Computed values

Compound	Symmetry	Theory	Result
TiTa2Co9	P4/mmm	r²SCAN	unit cell volume (12 atoms) 141.0 Å³
SrPbTi<sub>2</sub>O<sub>6</sub>	Amm2, No. 38	r2SCAN+U	unit cell volume 247.4 Å³; number of atoms in the cell 20
PtNi6Cu	P4/mmm	EAM (force field)	unit cell volume (8 atoms) 89.85 Å³; volume per atom 11.23 Å³
CrMn2Ni	P4/mmm	r²SCAN	unit cell volume 52.32 Å³; number of atoms in the cell 4
Cu	Im-3m	GFN1-xTB (tight binding)	unit cell volume 28.18 Å³; number of atoms in the cell 2; volume per atom 14.09 Å³
TaMo<sub>3</sub>	Immm, No. 71	EAM (force field)	unit cell volume (8 atoms) 128.9 Å³
AgCo<sub>3</sub>Al<sub>4</sub>	P4/mmm, No. 123	optB88-vdW	unit cell volume (Z = 1) 103.7 Å³
NaLaSn<sub>2</sub>O<sub>6</sub>	P4/mmm, No. 123	r2SCAN+rVV10	unit cell volume 131.0 Å³; number of formula units Z 1
W<sub>2</sub>Ru<sub>4</sub>IrPt	Amm2, No. 38	r2SCAN+SOC	unit cell volume 227.7 Å³; number of formula units Z 2
In<sub>6</sub>P<sub>5</sub>As	Pmm2, No. 25	GGA-PBE	unit cell volume 323.3 Å³; number of formula units Z 1
Y<sub>2</sub>PtAs<sub>2</sub>	P6<sub>3</sub>mc, No. 186	r²SCAN	unit cell volume 222.2 Å³; number of formula units Z 2; volume per atom 22.22 Å³
Pt<sub>2</sub>Pd<sub>2</sub>GeSi<sub>3</sub>	Pm, No. 6	GGA-PBEsol	unit cell volume (8 atoms) 120.8 Å³